DFT results

r²SCAN run on La3Mg7In2 (space group R-3m) finished: average Bader volume per La atom = 30.8 Å³, average Bader volume per Mg atom = 19.7 Å³, average Bader volume per In atom = 47.9 Å³